With r²SCAN, we obtain for Hg2CdTe2S in Imm2 (carriers: holes, per-atom: 0.1) a SC transition temperature (r2SCAN, hole-doped, 0.1 h⁺/atom) of 0.0 K, a r2SCAN-based critical temperature for superconductivity in anisotropic theory under p-type doping of 0.1 holes per atom of 0.0 K, an e-ph coupling parameter for 0.1 doped holes per atom using the r²SCAN functional of 0.21 and a r2SCAN logarithmically averaged phonon energy ħω_log at a doping of 0.1 holes per atom of 5.4 meV.